Computed values

[r²SCAN] Ca2La2O5 [P21/c]: atomic volume = 16.0 Å^3/atom
[r²SCAN] Ta5Ni4P4 [I4/m, No. 87]: average linear TEC at T = 100 K = 4.4 10⁻⁶/K, average linear TEC at T = 200 K = 6.8 10⁻⁶/K, average linear TEC at T = 300 K = 7.6 10⁻⁶/K, average linear TEC at T = 400 K = 8.0 10⁻⁶/K, average linear TEC at T = 500 K = 8.2 10⁻⁶/K, average linear TEC at T = 700 K = 8.4 10⁻⁶/K
[r²SCAN+U+rVV10 shifted to the HSE06 gap] K3PbMn2Cl9 [P-3m1]: ordinary index no at 589 nm (E ⊥ c) = 1.80, nc(589 nm) = 1.84
[PET-OMAD-S (machine-learned potential)] InGa2BSb4 [R3m], at 1 GPa: atomic volume = 26.5 Å^3/atom
[r²SCAN+rVV10] Nb2O5 (111) (C2/c) with a CdCl2 (0001) (R-3m) overlayer: work per unit area to separate the interface into two free surfaces = 0.28 J/m^2, shortest film–substrate distance = 2.99 Å, interface dipole Δ = -0.32 eV
[r²SCAN+rVV10] K2BiScSe4 [P2/m, No. 10]: energy above the hull (EAH) = 11 meV/atom, E_coh per atom = 3.82 eV/atom, calculated density = 4.82 g/cm³, heat of formation with spin-orbit effects included = -1.358 eV/atom
[r²SCAN+rVV10] K2TlGa3I6 [C2/m, No. 12]: formation energy per atom = -0.80 eV/atom
[r²SCAN+rVV10] BN (110) (F-43m) with a Zr (0001) (P6_3/mmc) overlayer: shortest film–substrate distance = 2.16 Å, interface dipole Δ = -0.859 eV